First-principles data

We ran DFT-LDA on ordered Rb₀.₅Na₀.₅HI₂ (space group I222) and found that its harmonic mean of the directional hole effective masses is 0.650 m_0. When Ba₂Si₃O₈ (dibarium trisilicate) (space group P2₁) is calculated with GGA-PBEsol (remark: doubtful), the harmonic mean of the directional hole effective masses is 4.703 m_0.